Simulation summary

SnSr₃S₄ [No. 139]
functional: r2SCAN+rVV10
ΔE_hull: 32 meV per atom
atomization energy per atom: 4.67 eV atom⁻¹
density: 3.99 g/cm^3
formation energy with SOC: -1.966 eV atom⁻¹

Cu₂AgLiCl₄ [No. 121]
functional: r²SCAN
ΔE_hull: 45 meV per atom
atomization energy per atom: 3.12 eV atom⁻¹
density: 3.77 g/cm^3

BaV₂O₁₀As₂ [No. 9]
functional: r2SCAN+U
ΔE_hull: 6 meV per atom
density: 4.64 g/cm^3

FeRbCs₂Cl₆ [No. 225]
functional: r2SCAN+U+rVV10
ΔE_hull: 24 meV per atom
density: 3.23 g/cm^3

C₁₂H₁₄MgN₄O₁₀ [No. 2]
functional: r2SCAN+rVV10
ΔE_hull: 116 meV per atom
atomization energy per atom: 5.00 eV atom⁻¹
density: 1.78 g/cm^3

Np₃Cs₄Si₄O₁₇ [No. 12]
functional: r2SCAN+U
ΔE_hull: 20 meV per atom
density: 5.44 g/cm^3

CaZnFeAs₂O₁₀ [No. 2]
functional: r2SCAN+U
ΔE_hull: 88 meV per atom
density: 4.25 g/cm^3

Ba2CuGe2O7 [P-421m]
functional: r²SCAN
ΔE_hull: 29 meV per atom
atomization energy per atom: 5.15 eV atom⁻¹
density: 5.04 g/cm^3

CoSr₄O₆ [No. 167]
functional: r2SCAN+U
ΔE_hull: 20 meV per atom
density: 5.35 g/cm^3

AsSeCl [P21/c]
functional: r2SCAN+rVV10
ΔE_hull: 17 meV per atom
atomization energy per atom: 2.82 eV atom⁻¹
density: 4.04 g/cm^3

W₂ZnBa₃O₉ [No. 5]
functional: r2SCAN+U
ΔE_hull: 46 meV per atom
density: 8.07 g/cm^3

Na2BaTa2O7 [I4/mmm]
functional: r²SCAN
ΔE_hull: 27 meV per atom
atomization energy per atom: 6.27 eV atom⁻¹
density: 6.66 g/cm^3
formation energy with SOC: -2.935 eV atom⁻¹

C₁₀H₁₆CaCuO₁₀ [No. 2]
functional: r2SCAN+rVV10
ΔE_hull: 120 meV per atom
atomization energy per atom: 4.75 eV atom⁻¹
density: 1.88 g/cm^3

TbSm₂K₃Se₆ [No. 12]
functional: r2SCAN+rVV10
remark: 4f levels left out
ΔE_hull: 1 meV per atom
density: 4.96 g/cm^3

Li₈SiO₆ [No. 185]
functional: r²SCAN
ΔE_hull: 0.0 meV per atom
atomization energy per atom: 4.62 eV atom⁻¹
density: 2.24 g/cm^3

O₂SnF₅ [No. 5]
functional: r2SCAN+rVV10
ΔE_hull: 0.0 meV per atom
atomization energy per atom: 3.43 eV atom⁻¹
density: 3.77 g/cm^3
formation energy with SOC: -1.723 eV atom⁻¹

CaAl₂Si₂O₇(OH)₂·H₂O [No. 62]
functional: r²SCAN
ΔE_hull: 0.0 meV per atom
atomization energy per atom: 5.53 eV atom⁻¹
density: 3.10 g/cm^3
lab value: CaAl2(Si2O7)(OH)2(H2O) (lawsonite, Cmcm): density 3.09 g/cm³

PuBiSr₂O₆ [No. 12]
functional: r²SCAN
ΔE_hull: 59 meV per atom
atomization energy per atom: 5.30 eV atom⁻¹
density: 7.56 g/cm^3
formation energy with SOC: -2.667 eV atom⁻¹

Cu-MOF-74 (C₈H₂Cu₂O₆)
functional: r2SCAN+rVV10
ΔE_hull: 236 meV per atom
atomization energy per atom: 5.61 eV atom⁻¹
density: 1.34 g/cm^3

DyOF [No. 166]
functional: r²SCAN
remark: 4f levels left out
ΔE_hull: 0.0 meV per atom
density: 8.40 g/cm^3
lab value: DyOF (phase not stated): density 8.18 g/cm³

Sb₂Se₂S [No. 160]
functional: r2SCAN+rVV10
ΔE_hull: 47 meV per atom
atomization energy per atom: 3.07 eV atom⁻¹
density: 5.49 g/cm^3
formation energy with SOC: -0.242 eV atom⁻¹

Bi₄Au₃Y₃ [No. 220]
functional: r2SCAN+rVV10
ΔE_hull: 0.0 meV per atom
atomization energy per atom: 4.23 eV atom⁻¹
density: 11.05 g/cm^3
formation energy with SOC: -0.741 eV atom⁻¹

RhLiKF₆ [No. 149]
functional: r²SCAN
ΔE_hull: 24 meV per atom
atomization energy per atom: 3.88 eV atom⁻¹
density: 3.21 g/cm^3

C₁₀H₁₂Cl₂N₂Si [No. 15]
functional: r2SCAN+rVV10
ΔE_hull: 236 meV per atom
atomization energy per atom: 4.70 eV atom⁻¹
density: 1.50 g/cm^3

Ta₂Bi₂PbO₉ [No. 63]
functional: r²SCAN
ΔE_hull: 12 meV per atom
atomization energy per atom: 5.75 eV atom⁻¹
density: 9.74 g/cm^3
formation energy with SOC: -2.161 eV atom⁻¹

K3OBr [P4/mbm]
functional: r2SCAN+rVV10
ΔE_hull: 3 meV per atom
atomization energy per atom: 2.94 eV atom⁻¹
density: 2.59 g/cm^3

PaPrBa₂O₆ [No. 14]
functional: r²SCAN
remark: 4f levels left out
ΔE_hull: 0.0 meV per atom
density: 6.96 g/cm^3

Ce₂PbRb₂S₆ [No. 12]
functional: r2SCAN+rVV10
ΔE_hull: 41 meV per atom
atomization energy per atom: 4.57 eV atom⁻¹
density: 4.15 g/cm^3
formation energy with SOC: -1.650 eV atom⁻¹

RhCaSr₂O₆ [No. 225]
functional: r²SCAN
ΔE_hull: 48 meV per atom
atomization energy per atom: 5.01 eV atom⁻¹
density: 4.99 g/cm^3

Sr2AlMoO6 [I4/mmm]
functional: r2SCAN+U
ΔE_hull: 0.0 meV per atom
density: 5.62 g/cm^3

Bi2AlCrO6 [R3]
functional: r2SCAN+U
ΔE_hull: 39 meV per atom
density: 8.52 g/cm^3
formation energy with SOC: -2.006 eV atom⁻¹

LiSr2AgO4 [P4/mmm]
functional: r²SCAN
ΔE_hull: 0.0 meV per atom
atomization energy per atom: 4.43 eV atom⁻¹
density: 5.31 g/cm^3